{"compound": "ScNbPt2Sn2", "space_group": "Pmn21", "system": "electrons", "method": "r2SCAN with spin–orbit coupling", "remark": "The undoped crystal's own electrons and holes change the coefficient by 10 μV/K or more up to 10¹⁸ per cm³ at 600 K and up to 10¹⁹ at 900 K, and the second set's often at heavier doping and lower temperature too. Those values hang on the gap, and on giving electrons and holes the same relaxation time. HSE06 gives these bands a gap of 0.88 eV", "highest power factor over relaxation time (300 K) [×10¹⁰ W/(m K² s)]": 7.8, "highest power factor over relaxation time (600 K) [×10¹⁰ W/(m K² s)]": 20, "highest power factor over relaxation time (900 K) [×10¹⁰ W/(m K² s)]": 32}
{"compound": "LiSr2Si3", "space_group": "Fddd", "system": "holes", "method": "HSE06 with spin–orbit coupling", "highest power factor over relaxation time (300 K) [×10¹⁰ W/(m K² s)]": 8.1, "highest power factor over relaxation time (600 K) [×10¹⁰ W/(m K² s)]": 14, "highest power factor over relaxation time (900 K) [×10¹⁰ W/(m K² s)]": 11}
{"compound": "ZnSiAsP", "space_group": "I212121", "system": "electrons", "method": "r2SCAN with spin–orbit coupling", "highest power factor over relaxation time (with a coefficient of at least 100 microvolt per K, 300 K) [×10¹⁰ W/(m K² s)]": 7.1, "highest power factor over relaxation time (with a coefficient of at least 100 microvolt per K, 900 K) [×10¹⁰ W/(m K² s)]": 48}
{"compound": "Mg2SnF6", "space_group": "P-31m", "system": "holes", "method": "HSE06 with spin–orbit coupling", "highest power factor over relaxation time (with a coefficient of at least 100 microvolt per K, 300 K) [×10¹⁰ W/(m K² s)]": 9.8}
{"compound": "BaWN3", "space_group": "C2/m", "system": "electrons", "method": "HSE06 with spin–orbit coupling", "highest power factor over relaxation time (300 K) [×10¹⁰ W/(m K² s)]": 12, "highest power factor over relaxation time (600 K) [×10¹⁰ W/(m K² s)]": 18, "highest power factor over relaxation time (900 K) [×10¹⁰ W/(m K² s)]": 24}
{"compound": "Na2AgAs", "space_group": "Cmcm", "system": "holes", "method": "HSE06 with spin–orbit coupling", "highest power factor over relaxation time (300 K) [×10¹⁰ W/(m K² s)]": 14, "highest power factor over relaxation time (600 K) [×10¹⁰ W/(m K² s)]": 37, "highest power factor over relaxation time (900 K) [×10¹⁰ W/(m K² s)]": 68}
{"compound": "Ba2Cu2O3", "space_group": "C2/m", "system": "electrons", "method": "HSE06 with spin–orbit coupling", "highest power factor over relaxation time (300 K) [×10¹⁰ W/(m K² s)]": 23, "highest power factor over relaxation time (600 K) [×10¹⁰ W/(m K² s)]": 41, "highest power factor over relaxation time (900 K) [×10¹⁰ W/(m K² s)]": 51}
{"compound": "A-type Y2O3", "system": "electrons", "method": "HSE06 with spin–orbit coupling", "highest power factor over relaxation time (with a coefficient of at least 100 microvolt per K, 300 K) [×10¹⁰ W/(m K² s)]": 7.1}
{"compound": "SrCa4O5", "space_group": "C2/m", "system": "holes", "method": "r2SCAN with spin–orbit coupling", "highest power factor over relaxation time (300 K) [×10¹⁰ W/(m K² s)]": 20, "highest power factor over relaxation time (600 K) [×10¹⁰ W/(m K² s)]": 50, "highest power factor over relaxation time (900 K) [×10¹⁰ W/(m K² s)]": 69}
{"compound": "C16H16N2O10Zn", "space_group": "P1", "system": "holes", "method": "r2SCAN with spin–orbit coupling", "remark": "The holes are so heavy that they may hop rather than move in bands, which the calculation assumes", "highest power factor over relaxation time (300 K) [×10¹⁰ W/(m K² s)]": 2.8, "highest power factor over relaxation time (600 K) [×10¹⁰ W/(m K² s)]": 2.8, "highest power factor over relaxation time (900 K) [×10¹⁰ W/(m K² s)]": 2.7}
{"compound": "C10H14CdN4O4", "space_group": "P-1", "system": "holes", "method": "r2SCAN with spin–orbit coupling", "highest power factor over relaxation time (300 K) [×10¹⁰ W/(m K² s)]": 8.1, "highest power factor over relaxation time (600 K) [×10¹⁰ W/(m K² s)]": 8.6, "highest power factor over relaxation time (900 K) [×10¹⁰ W/(m K² s)]": 8.3}
{"compound": "rock-salt PbTe", "space_group": "Fm-3m", "system": "electrons", "method": "HSE06 with spin–orbit coupling", "highest power factor over relaxation time (300 K) [×10¹⁰ W/(m K² s)]": 5.0, "highest power factor over relaxation time (600 K) [×10¹⁰ W/(m K² s)]": 21, "highest power factor over relaxation time (900 K) [×10¹⁰ W/(m K² s)]": 50}
{"compound": "CuGa2AsTe2", "space_group": "I-4m2", "system": "electrons", "method": "r2SCAN with spin–orbit coupling", "remark": "The undoped crystal's own electrons and holes change the coefficient by 10 μV/K or more up to 10¹⁸ per cm³ at 600 K and up to 10¹⁹ at 900 K, and the second set's often at heavier doping and lower temperature too. Those values hang on the gap, and on giving electrons and holes the same relaxation time. r2SCAN usually makes a gap too narrow. HSE06 gives these bands a gap of 0.77 eV", "highest power factor over relaxation time (with a coefficient of at least 100 microvolt per K, 300 K) [×10¹⁰ W/(m K² s)]": 11}
{"compound": "MgTa2S4", "space_group": "Imm2", "system": "electrons", "method": "HSE06 with spin–orbit coupling", "highest power factor over relaxation time (with a coefficient of at least 100 microvolt per K, 300 K) [×10¹⁰ W/(m K² s)]": 16}
{"compound": "CsAlCl4", "space_group": "Pnma", "system": "electrons", "method": "HSE06 with spin–orbit coupling", "highest power factor over relaxation time (300 K) [×10¹⁰ W/(m K² s)]": 2.7, "highest power factor over relaxation time (600 K) [×10¹⁰ W/(m K² s)]": 7.4, "highest power factor over relaxation time (900 K) [×10¹⁰ W/(m K² s)]": 13}
{"compound": "CsSbClF3", "space_group": "I-42m", "system": "electrons", "method": "r2SCAN with spin–orbit coupling", "highest power factor over relaxation time (300 K) [×10¹⁰ W/(m K² s)]": 14, "highest power factor over relaxation time (600 K) [×10¹⁰ W/(m K² s)]": 22, "highest power factor over relaxation time (900 K) [×10¹⁰ W/(m K² s)]": 28}
{"compound": "CdInSbTe", "space_group": "R3m", "system": "holes", "method": "r2SCAN with spin–orbit coupling", "remark": "The undoped crystal's own electrons and holes change the coefficient by 10 μV/K or more up to 10¹⁸ per cm³ at 600 K and up to 10¹⁹ at 900 K, and the second set's often at heavier doping and lower temperature too. Those values, of which some even have their sign reversed, hang on the gap, and on giving electrons and holes the same relaxation time. r2SCAN usually makes a gap too narrow. HSE06 gives these bands a gap of 0.55 eV", "highest power factor over relaxation time (with a coefficient of at least 100 microvolt per K, 300 K) [×10¹⁰ W/(m K² s)]": 4.1}
{"compound": "CdSb2", "space_group": "I4122", "system": "electrons", "method": "r2SCAN with spin–orbit coupling", "remark": "The undoped crystal's own electrons and holes change the coefficient by 10 μV/K or more up to 10¹⁸ per cm³ at 300 K, up to 10¹⁹ at 600 K and up to 10¹⁹ at 900 K, and the second set's often at heavier doping and lower temperature too. Those values hang on the gap, and on giving electrons and holes the same relaxation time. r2SCAN usually makes a gap too narrow. HSE06 gives these bands a gap of 0.34 eV", "highest power factor over relaxation time (300 K) [×10¹⁰ W/(m K² s)]": 2.6, "highest power factor over relaxation time (600 K) [×10¹⁰ W/(m K² s)]": 9.1, "highest power factor over relaxation time (900 K) [×10¹⁰ W/(m K² s)]": 19}
{"compound": "YO(OH)", "space_group": "P21/m", "system": "electrons", "method": "r2SCAN with spin–orbit coupling", "highest power factor over relaxation time (with a coefficient of at least 100 microvolt per K, 300 K) [×10¹⁰ W/(m K² s)]": 3.0, "highest power factor over relaxation time (with a coefficient of at least 100 microvolt per K, 600 K) [×10¹⁰ W/(m K² s)]": 9.3}
{"compound": "Cs2NaErCl6", "space_group": "Fm-3m", "system": "electrons", "method": "HSE", "highest power factor over relaxation time (300 K) [×10¹⁰ W/(m K² s)]": 16, "highest power factor over relaxation time (600 K) [×10¹⁰ W/(m K² s)]": 37, "highest power factor over relaxation time (900 K) [×10¹⁰ W/(m K² s)]": 49}
{"compound": "SrS2O7", "space_group": "P-1", "system": "holes", "method": "r2SCAN with spin–orbit coupling", "remark": "The holes are so heavy that they may hop rather than move in bands, which the calculation assumes", "highest power factor over relaxation time (300 K) [×10¹⁰ W/(m K² s)]": 3.4}
{"compound": "AgAsSe3F6", "space_group": "C2/m", "system": "electrons", "method": "r2SCAN with spin–orbit coupling", "highest power factor over relaxation time (300 K) [×10¹⁰ W/(m K² s)]": 6.3, "highest power factor over relaxation time (600 K) [×10¹⁰ W/(m K² s)]": 10, "highest power factor over relaxation time (900 K) [×10¹⁰ W/(m K² s)]": 12}
{"compound": "SnGeO4", "space_group": "Cmmm", "system": "holes", "method": "HSE06 with spin–orbit coupling", "highest power factor over relaxation time (300 K) [×10¹⁰ W/(m K² s)]": 4.6, "highest power factor over relaxation time (600 K) [×10¹⁰ W/(m K² s)]": 13, "highest power factor over relaxation time (900 K) [×10¹⁰ W/(m K² s)]": 24}
{"compound": "monoclinic ScOF", "system": "holes", "method": "HSE06 with spin–orbit coupling", "highest power factor over relaxation time (300 K) [×10¹⁰ W/(m K² s)]": 44, "highest power factor over relaxation time (600 K) [×10¹⁰ W/(m K² s)]": 82, "highest power factor over relaxation time (900 K) [×10¹⁰ W/(m K² s)]": 95}